- La2Pd3Ga5 (space group Ibam, orthorhombic): DFT (r2SCAN) field gradient Vzz (La) 1.48 ×10²¹ V/m², field gradient's asymmetry (La) 0.82, quadrupole coupling size (La) 7.37 MHz, highest NQR line (La) 1.47 MHz
- YMnPt6 (space group P4/mmm, tetragonal): DFT (r2SCAN) (remark: metallic, and in good metals electrons carry most of the heat) bulk over shear modulus 2.65, longitudinal sound speed 4.24 km/s, transverse sound speed 2.12 km/s, mean sound speed 2.38 km/s, Debye temperature 281 K, minimum lattice thermal conductivity 0.74 W/(m K)
- Au4In2SnSb (space group Fmmm, orthorhombic): DFT (r2SCAN) resistivity times mean free path along worst axis 10.8 ×10⁻¹⁶ Ω m²
- AlTi3Nb2N3 (space group P4/mmm, tetragonal), (110) surface plane: DFT (r2SCAN) surface energy 1.71 J/m2
- C13H9BrOS (space group P21, monoclinic): r2SCAN with spin–orbit coupling valence spin splitting 5 meV, conduction spin splitting 0.00 meV
- D019 Fe3Ge, double counting: fixed, kelvin: 600: r2SCAN+DMFT at 600 K with a fixed double counting, paramagnetic paramagnet's gap by DMFT 0.0 eV, paramagnet's largest lasting local moment along one axis by DMFT 1.49 μB, largest instantaneous local moment along one axis by DMFT 2.20 μB
- defect chalcopyrite ZnGa2Te4, Zn vacancy defect (Vac_Zn): r2SCAN+rVV10 with HSE06 band edges unpaired electrons (charge 0) 2, unpaired electrons (charge -1) 1, unpaired electrons (charge -2) 0.00
- spinel Ni2GeO4, ε_biax = -1% in the (001) plane: PBEsol0 lowest optical phonon at the zone centre (negative if imaginary) 172.6 cm⁻¹